Computed values

| Compound | Space group | Method | Result |
|---|---|---|---|
| Sn2Sr3O7 | I4/mmm, tetragonal | r2SCAN shifted to the HSE06 gap | lowest photon energy with direct absorption coefficient α_dir ≥ 1 μm⁻¹ 4.44 eV; computed energy difference ΔE (absorption onset minus band gap) 0.54 eV; lowest photon energy with direct absorption coefficient α_dir ≥ 10 μm⁻¹ 5.21 eV; 589 nm absorption coefficient due to k-conserving transitions 0.00 per μm; ideal PCE at 0.5 μm absorber thickness (direct transitions only) 0.0 % |
| ZrLa6O12 | R-3, rhombohedral | r2SCAN | electric field gradient (EFG) V_zz at lanthanum nuclei 8.12 ×10²¹ V/m²; electric field gradient asymmetry η at the lanthanum nucleus 0.45; magnitude of e²qQ/h at the La site 40.4 MHz; highest La NQR frequency 8.48 MHz; electric field gradient (EFG) V_zz at zirconium nuclei 11.5 ×10²¹ V/m²; electric field gradient asymmetry η at the zirconium nucleus 0.00 |